Crystal & Symmetry & Functional & Result \\
\hline
HfZrTiNiPd3As4 & Pm & r²SCAN & Vzz at the Ni nucleus 0.92 ×10²¹ V/m²; asymmetry parameter η of the Ni EFG tensor 0.49; magnitude of the Ni quadrupole coupling constant 3.60 MHz; max. NQR freq. (Ni) 1.87 MHz \\
RbTlHg2Cl8 & P-1 & r2SCAN+rVV10 & Vzz at the Rb nucleus -5.67 ×10²¹ V/m²; asymmetry parameter η of the Rb EFG tensor 0.35; magnitude of the Rb quadrupole coupling constant 18.3 MHz; max. NQR freq. (Rb) 9.34 MHz; Vzz at the Tl nucleus 33.9 ×10²¹ V/m²; asymmetry parameter η of the Tl EFG tensor 0.97 \\
BaPdPtGa2 & I-4m2, No. 119 & r²SCAN & Vzz at the Ba nucleus -14.3 ×10²¹ V/m²; asymmetry parameter η of the Ba EFG tensor 0.00; magnitude of the Ba quadrupole coupling constant 81.9 MHz; max. NQR freq. (Ba) 40.9 MHz; Vzz at the Pd nucleus 5.22 ×10²¹ V/m²; asymmetry parameter η of the Pd EFG tensor 0.00 \\
BaNb2As2 & I4/mmm, No. 139 & r²SCAN & Vzz at the Ba nucleus -9.75 ×10²¹ V/m²; asymmetry parameter η of the Ba EFG tensor 0.00; magnitude of the Ba quadrupole coupling constant 55.6 MHz; max. NQR freq. (Ba) 27.8 MHz; Vzz at the Nb nucleus 6.39 ×10²¹ V/m²; asymmetry parameter η of the Nb EFG tensor 0.00 \\
KTlMnCl4 & P2_1/m, No. 11 & r2SCAN+U+rVV10 & Vzz at the K nucleus -1.02 ×10²¹ V/m²; asymmetry parameter η of the K EFG tensor 0.76; magnitude of the K quadrupole coupling constant 1.48 MHz; max. NQR freq. (K) 0.811 MHz; Vzz at the Tl nucleus -3.83 ×10²¹ V/m²; asymmetry parameter η of the Tl EFG tensor 0.79 \\
SrAlGe3 & I4mm & r²SCAN & Vzz at the Sr nucleus -2.97 ×10²¹ V/m²; asymmetry parameter η of the Sr EFG tensor 0.00; magnitude of the Sr quadrupole coupling constant 21.9 MHz; max. NQR freq. (Sr) 3.66 MHz; Vzz at the Al nucleus -0.40 ×10²¹ V/m²; asymmetry parameter η of the Al EFG tensor 0.00 \\
BaBiZnF7 & P2_1/c, No. 14 & r²SCAN & Vzz at the Ba nucleus -8.08 ×10²¹ V/m²; asymmetry parameter η of the Ba EFG tensor 0.58; magnitude of the Ba quadrupole coupling constant 46.1 MHz; max. NQR freq. (Ba) 24.3 MHz; Vzz at the Bi nucleus 9.61 ×10²¹ V/m²; asymmetry parameter η of the Bi EFG tensor 0.59 \\
Mg2Ir5GeB2 & P4/mbm & r²SCAN & Vzz at the Mg nucleus 0.83 ×10²¹ V/m²; asymmetry parameter η of the Mg EFG tensor 0.15; magnitude of the Mg quadrupole coupling constant 4.00 MHz; max. NQR freq. (Mg) 1.19 MHz; Vzz at the Ge nucleus 9.31 ×10²¹ V/m²; asymmetry parameter η of the Ge EFG tensor 0.00 \\